Computed values

r2SCAN+rVV10 predicts that rubidium tetrabromopalladate (space group No. 64) has a net magnetic moment of 0.00 μB/formula unit. PBEsol predicts that Sr$_4$CrFeO$_6$ (space group No. 12) (remark: another spin order may be lower) has a net magnetic moment of 1.52 μB/formula unit. r2SCAN+rVV10 gives MgCdO$_2$ (space group No. 166) a net magnetic moment of 0.00 μB/formula unit. r2SCAN+rVV10 gives Sc$_2$Se$_5$O$_{13}$ (space group No. 2) a net magnetic moment of 0.00 μB/formula unit.